Calculated properties

DFT (r2SCAN) gives Ba5HfN4F2 (Amm2) a nearest neighbours (Hf–N) of 2.08 Å, a nearest neighbours (Ba–N) of 2.56 Å and a nearest neighbours (Ba–F) of 2.71 Å.
r2SCAN+rVV10 gives Sr9Sb3N2 (P-3m1) (remark: metallic, and in good metals electrons carry most of the heat) a bulk over shear modulus of 1.41, a longitudinal sound speed of 4.10 km/s, a transverse sound speed of 2.47 km/s, a mean sound speed of 2.74 km/s, a Debye temperature of 261 K and a minimum lattice thermal conductivity of 0.52 W/(m K).